Simulation summary

We ran PBE+D3(BJ) on Hf2 Se6 Zr1 in P-3m1, No. 164 and found that its unit cell volume is 218.4 Å³, its number of formula units Z is 1 and its volume per atom is 24.27 Å³.
When Ga4Ge3 in C2/m is calculated with DFT (r2SCAN), the conventional cell volume (Z = 20) is 2953 Å³.
We ran DFT (r2SCAN) on antiperovskite Sc3InC in Pm-3m, No. 221 and found that its unit cell volume (Z = 1) is 93.75 Å³.
We ran PET-MAD-S 1.6+D3(BJ) (machine-learned potential) on Al1 Cd1 Ga1 S1 Se2 Te1 in P1, No. 1 and found that its conventional cell volume (Z = 1) is 184.8 Å³ and its volume per atom is 26.40 Å³.
When Ca6 F1 N1 Sn2 in Fm-3m, No. 225 is calculated with hybrid DFT (HSE06), the volume of the unit cell (Z = 4) is 947.7 Å³.
We ran r2SCAN+rVV10 on Al10 Mg1 O16 in R3m, No. 160 and found that its conventional cell volume (hexagonal axes, 81 atoms) is 748.4 Å³.
We ran DFT (PBE) on Ti2SiGe in Pmmm and found that its volume of the conventional unit cell is 61.84 Å³ and its number of formula units Z is 1.
We ran DFT (r2SCAN) on InGeBi in Cm and found that its volume of the conventional unit cell (12 atoms) is 324.4 Å³.
When Co3 Nb2 Ru3 in P-4m2, No. 115 is calculated with PET-OMat-S (machine-learned potential), the unit cell volume is 108.5 Å³ and the number of formula units Z is 1.
When wurtzite gallium monophosphide is calculated with SCAN+rVV10, the volume of the unit cell is 80.51 Å³ and the number of atoms in the cell is 4.
We ran DFT (r2SCAN) on Au1 Ba2 Ge1 in Cmcm, No. 63 and found that its unit cell volume (Z = 4) is 571.0 Å³.
When S7 Se1 Sn3 Zr1 in P3m1, No. 156 is calculated with rVV10, the unit cell volume (Z = 1) is 286.7 Å³.